CsNaS [#187] / HSE06 / frequency of the lowest Γ-point optical mode (negative values denote imaginary frequencies) 69.56 cm-1
Ru3Ga [I4/mmm] / r²SCAN / frequency of the lowest Γ-point optical mode (negative values denote imaginary frequencies) 113.3 cm-1
ZnIn2SnO6 [R3] / MACE-MPA-0 (machine-learned potential) / frequency of the lowest Γ-point optical mode (negative values denote imaginary frequencies) 102.5 cm-1
IrAgCu6 [#123] / PET-MAD-S 1.6 (machine-learned potential) / frequency of the lowest Γ-point optical mode (negative values denote imaginary frequencies) 96.60 cm-1
Pd7Cd [#225] / GFN1-xTB (tight binding) / frequency of the lowest Γ-point optical mode (negative values denote imaginary frequencies) 68.03 cm-1
SnTe [P63mc] / rVV10 / frequency of the lowest Γ-point optical mode (negative values denote imaginary frequencies) 19.90 cm-1
A15 Mo3Al [Pm-3n] / HSE06 / frequency of the lowest Γ-point optical mode (negative values denote imaginary frequencies) 165.8 cm-1
Sr2SI2 [#164] / r2SCAN+D3(BJ) / frequency of the lowest Γ-point optical mode (negative values denote imaginary frequencies) 46.48 cm-1
Ga2SbS4 [#87], (001) in-plane biaxial strain of +2.4% / MACE-MPA-0 (machine-learned potential) / frequency of the lowest Γ-point optical mode (negative values denote imaginary frequencies) -58.79 cm-1
Rh2Sn3Pb [#42], at 6 GPa / PBEsol / frequency of the lowest Γ-point optical mode (negative values denote imaginary frequencies) 89.66 cm-1
InGa2Sb3 [#12] / r²SCAN / frequency of the lowest Γ-point optical mode (negative values denote imaginary frequencies) 33.88 cm-1 / average κL at room temperature 10.91 W/m·K / isotopically pure lattice thermal conductivity κ_pure at room temperature, averaged over x, y and z 11.00 W/m·K
MnIr2 [#65], +2.4% uniaxial deformation along [010] / PBEsol / frequency of the lowest Γ-point optical mode (negative values denote imaginary frequencies) 100.4 cm-1
LiPt2Au9 [#164] / HSE06 / frequency of the lowest Γ-point optical mode (negative values denote imaginary frequencies) 40.58 cm-1
WHfTaC3 [#44] / PET-OMAD-S (machine-learned potential) / frequency of the lowest Γ-point optical mode (negative values denote imaginary frequencies) 62.50 cm-1
CuScS2 [#122], strained +1.12% in shear between [001] and [110] / r²SCAN / frequency of the lowest Γ-point optical mode (negative values denote imaginary frequencies) 65.47 cm-1 / mean electronic dielectric constant ε∞ 7.555 / zero-frequency electronic refractive index (directional average) 2.749
Sc3Sb2Se [#164] / PET-OMat-S (machine-learned potential) / frequency of the lowest Γ-point optical mode (negative values denote imaginary frequencies) 91.68 cm-1
NbGe2 [#139], fixed WGe2 cell / LDA / frequency of the lowest Γ-point optical mode (negative values denote imaginary frequencies) 190.3 cm-1
HfScAu8Zn2 [#2] / MACE-MPA-0 (machine-learned potential) / frequency of the lowest Γ-point optical mode (negative values denote imaginary frequencies) 40.73 cm-1
Fe2CoGe [#123] / r²SCAN / frequency of the lowest Γ-point optical mode (negative values denote imaginary frequencies) 162.2 cm-1
Zr5Zn [#189] / r²SCAN / frequency of the lowest Γ-point optical mode (negative values denote imaginary frequencies) 70.72 cm-1
Na2LiInBr2Cl4 [#1], +1.6% strain along the [100] axis, no transverse cell relaxation / r²SCAN / frequency of the lowest Γ-point optical mode (negative values denote imaginary frequencies) 49.49 cm-1 / mean electronic dielectric constant ε∞ 2.705 / zero-frequency electronic refractive index (directional average) 1.645
Si2H7N3O2 [#2] / rVV10 / frequency of the lowest Γ-point optical mode (negative values denote imaginary frequencies) 30.75 cm-1
ordered Sn0.4Si0.1Ge0.5 [#160], at 2 GPa / PET-OMAD-S (machine-learned potential) / frequency of the lowest Γ-point optical mode (negative values denote imaginary frequencies) 27.10 cm-1
Mg4Zn2S4TeSe [#8], strained +3% in shear between [001] and [010] / HSE06 / frequency of the lowest Γ-point optical mode (negative values denote imaginary frequencies) 63.11 cm-1